Simulation summary

Task: estimate the r2SCAN+rVV10+SOC result for pyrite-type PbO2 (space group Pa-3).
Answer: unit-cell volume 152.6 Å³ and number of formula units Z 4

Task: estimate the DFT-PBE result for K2GeI4 (space group Pba2, No. 32).
Answer: unit-cell volume (Z = 2) 625.0 Å³

Task: estimate the DFT-HSE06 result for TiTa2Sb (space group P42/mmc, No. 131).
Answer: unit-cell volume (Z = 2) 144.2 Å³ and volume per atom 18.02 Å³

Task: estimate the PET-OMat-S (machine-learned potential) result for Sr2NiF6 (space group P-3m1, No. 164).
Answer: unit-cell volume 118.5 Å³ and number of atoms in the cell 9

Task: estimate the DFT (LDA) result for NaSnAs (space group R3m, No. 160).
Answer: unit-cell volume (hexagonal axes) 233.8 Å³, number of formula units Z 3 and volume per atom 25.98 Å³

Q: What does PET-OMAD-S+D3(BJ) (machine-learned potential) give for moschelite (mercurous iodide) (space group I4/mmm, No. 139)?
A: The unit-cell volume is 250.3 Å³ and the number of atoms in the cell is 8.

Q: What does r2SCANh give for ordered AgCd2Ga0.875Al0.125S4 (space group Cm, No. 8)?
A: The unit-cell volume (128 atoms) is 2994 Å³.

Task: estimate the DFT-r2SCAN result for ordered In0.2Al0.2Ga0.6P0.2As0.8 (space group Cm, No. 8).
Answer: unit-cell volume (20 atoms) 466.3 Å³ and volume per atom 23.31 Å³

Task: estimate the AM05 result for LuAsTe (space group P4/nmm, No. 129).
Answer: unit-cell volume 137.9 Å³ and number of formula units Z 2

Q: What does r2SCAN+rVV10 give for Ni2GaSnAl (space group P21/m, No. 11)?
A: The unit-cell volume (10 atoms) is 147.9 Å³.

Q: What does DFT-PBEsol give for CaLaPt4 (space group F-43m, No. 216)?
A: The unit-cell volume is 452.8 Å³ and the number of formula units Z is 4.

Q: What does Stillinger-Weber (force field) give for ordered Cd0.75Zn0.25S (space group P-43m, No. 215)?
A: The unit-cell volume (8 atoms) is 188.3 Å³.

Task: estimate the HSE06+D3 result for (SF3)(BF4) (space group P213).
Answer: unit-cell volume (36 atoms) 542.5 Å³

Q: What does MACE-MPA-0 (machine-learned potential) give for Ti2NbB4 (space group Immm, No. 71)?
A: The unit-cell volume is 140.5 Å³, the number of atoms in the cell is 14 and the volume per atom is 10.03 Å³.

Q: What does r2SCAN+D3(BJ) give for rutile titanium dioxide (space group P42/mnm, No. 136)?
A: The unit-cell volume (Z = 2) is 61.92 Å³.

Task: estimate the DFT-PBEsol result for Ta6RhTe (space group Cmcm, No. 63).
Answer: unit-cell volume (32 atoms) 599.7 Å³

Q: What does DFT-PBEsol give for MoTiGaC (space group P-3m1)?
A: The unit-cell volume is 105.0 Å³ and the number of formula units Z is 2.

Task: estimate the PET-OMAD-S (machine-learned potential) result for indium vanadate (space group I41/a, No. 88).
Answer: unit-cell volume (24 atoms) 262.0 Å³

Task: estimate the DFT-PBEsol result for Y3ScB8 (space group P6/mmm, No. 191).
Answer: unit-cell volume 136.0 Å³ and number of formula units Z 1

Task: estimate the DFT-r2SCAN result for KMoOsO6 (space group P312, No. 149).
Answer: unit-cell volume (Z = 1) 139.0 Å³

Q: What does DFT-r2SCAN give for Heusler ScPd2Sn (space group Fm-3m)?
A: The unit-cell volume (16 atoms) is 279.6 Å³.

Q: What does DFT-r2SCAN give for Y2Si (space group Pnma, No. 62)?
A: The unit-cell volume is 306.5 Å³ and the number of atoms in the cell is 12.

Q: What does rVV10 give for γ-Ag2WO4 (space group Fd-3m)?
A: The unit-cell volume is 841.7 Å³ and the number of atoms in the cell is 56.

Task: estimate the DFT (LDA) result for Sr4PbSnS6 (space group C2/m).
Answer: unit-cell volume (24 atoms) 608.5 Å³ and volume per atom 25.35 Å³

Task: estimate the r2SCAN+rVV10 result for ordered MgTe0.8Se0.2 (space group P3m1, No. 156).
Answer: unit-cell volume (20 atoms) 637.2 Å³

Q: What does SevenNet-l3i5 (machine-learned potential) give for ordered Mo0.5W0.5N (space group P3m1, No. 156)?
A: The unit-cell volume is 125.4 Å³ and the number of atoms in the cell is 12.

Q: What does r2SCANh give for Cr2ReO6 (space group P42/mnm, No. 136)?
A: The unit-cell volume is 183.1 Å³ and the number of atoms in the cell is 18.

Task: estimate the DFT-r2SCAN result for ThCr2Si2-type LaNi2As2.
Answer: unit-cell volume (Z = 2) 173.5 Å³

Q: What does rev-vdW-DF2 give for Ge2Sb4S3Te5 (space group Pm, No. 6)?
A: The unit-cell volume is 396.2 Å³ and the number of formula units Z is 1.

Q: What does DFT-PBEsol give for GeSi5 (space group I-4m2)?
A: The unit-cell volume is 245.4 Å³, the number of formula units Z is 2 and the volume per atom is 20.45 Å³.

Task: estimate the DFT (LDA) result for Ni2Te (space group Cmcm, No. 63).
Answer: unit-cell volume 197.0 Å³ and number of atoms in the cell 12

Task: estimate the DFT-r2SCAN result for ordered CuGa2AsSe0.5S1.5 (space group C2, No. 5).
Answer: unit-cell volume 491.8 Å³ and number of atoms in the cell 24